Computed values

Within r2SCAN, FeRhPt2 in P4/mmm, tetragonal is found to have an ε1 at 633 nm of -10 and an ε″(633 nm) of 38.

SrCaPt in Pnma, orthorhombic was studied in r2SCAN, where its reflection dip wavelength λ_dip equals 430 nm and its R_min at the reflectivity dip equals 26 %.

Within r2SCAN, Pd2AlSn in P21/c (2 + 2 superlattice) is found to have a theoretical electronic band gap of 0.00 eV.

Mg2ZnGa3 in Cm, monoclinic was studied in r2SCAN, where its interband contribution to ε2 at 0.5 eV equals 21, its interband contribution to ε2 at 0.75 eV equals 23, its interband contribution to ε2 at 1 eV equals 22, its interband contribution to ε2 at 1.25 eV equals 26, its interband contribution to ε2 at 1.5 eV equals 39 and its interband contribution to ε2 at 2 eV equals 50.

A tellurium interstitial (Te(i)) in HgCdTe2 in P3m1, trigonal (under the most favorable growth conditions for the defect) was studied in r2SCAN+rVV10 with HSE06 band edges, where its formation energy (EF = Eg/2) equals 1.52 eV.

Cs2MoBr5Cl in Fmm2 was studied in r2SCAN+U+rVV10, where its m*_DOS (electrons) equals 2.7 m_e, its effective density of states in the conduction band at 300 K equals 1.1e+20 cm^-3, its energy offset of the next same-spin conduction band equals 1.25 eV, its effective mass (holes) equals 2.9 m_e, its valence-band density-of-states effective mass equals 4.5 m_e and its Nv at 300 K equals 2.4e+20 cm^-3.

C28H36N2O4S2 in P-1 was studied in r2SCAN+rVV10, where its nitrogen electric field gradient (Vzz) equals -6.69 ×10²¹ V/m², its EFG asymmetry (N) equals 0.07, its N quadrupolar coupling constant CQ (absolute value) equals 3.31 MHz, its highest pure quadrupole resonance frequency of nitrogen equals 2.54 MHz, its sulfur electric field gradient (Vzz) equals 17.6 ×10²¹ V/m² and its EFG asymmetry (S) equals 0.37.

Yttrium on the strontium site (Y(Sr)) in BaSr2Ca3 in P4/mmm, tetragonal (1 in every 8 substituted) was studied in MS1 (remark: doubtful: it includes the strain energy of another functional's geometry), where its substitution energy E_sub equals 0.61 eV.

Phosphorus on the sulfur site (P(S)) in KNaS in Pnma, orthorhombic was studied in r2SCAN with HSE06 band edges, where its 0–0 transition energy for hole capture starting from charge state -1 equals 2.09 eV, its relaxation energy for hole capture in charge state -1 equals 0.57 eV, its average phonon energy ⟨ħω⟩ for hole trapping at a defect of charge -1 equals 27 meV, its Huang–Rhys factor S (lower bound, hole capture, q = -1) equals 21.4, its classical activation energy for non-radiative capture of a hole by the defect with charge -1 equals 1.01 eV and its photoluminescence peak energy for radiative recombination of a valence-band hole with the defect in charge state -1 equals 1.52 eV.

La3Si5 in Cmcm was studied in r2SCAN (remark: metallic, and in good metals electrons carry most of the heat), where its Pugh's ratio B/G equals 1.75, its longitudinal sound velocity vL equals 5.19 km s⁻¹, its transverse sound velocity equals 2.95 km s⁻¹, its average speed of sound equals 3.28 km s⁻¹, its characteristic Debye temperature Θ equals 346 K and its minimum lattice contribution to the thermal conductivity equals 0.77 W/(m K).

U2PtAl3 in P63/mmc, hexagonal was studied in r2SCAN, where its plasma energy equals 2.30 eV, its RMS Fermi velocity equals 2.08 ×10⁵ m/s, its product of resistivity and mean free path equals 22.8 ×10⁻¹⁶ Ω m², its minimum plasma frequency equals 2.11 eV, its Drude plasma energy (maximum over directions) equals 2.63 eV and its resistivity scaling figure of merit ρλ for the best axis equals 15.7 ×10⁻¹⁶ Ω m².

Within PBEsol, Nb6CN2 in P312, trigonal is found to have an intrinsic resistivity at 300 K of 22.0 micro-ohm cm.

Within r2SCAN, SrNi2Sb2 in I4/mmm, tetragonal is found to have a formation energy from the elements of -0.56 eV atom⁻¹.

Within r2SCAN, Na2Mn(NH2)4 (10-1) in P21/c, monoclinic (terminated by H over H (out of NaNH), NH2 (out of NaN3H3), H, NaN2H (out of NaN3H3), NaN (out of NaNH) and Mn) is found to have an outward displacement of the outermost H atoms relative to the slab centre of -0.12 Å.

CaPdF6 in P-31c, trigonal was studied in r2SCAN, where its electron band mass equals 7.20 m_e.

Within r2SCAN+rVV10, BaNi in P63/mmc, hexagonal is found to have a barium electric field gradient (Vzz) of -9.57 ×10²¹ V/m², an EFG asymmetry (Ba) of 0.00, a Ba quadrupolar coupling constant CQ (absolute value) of 54.6 MHz and a highest pure quadrupole resonance frequency of barium of 27.3 MHz.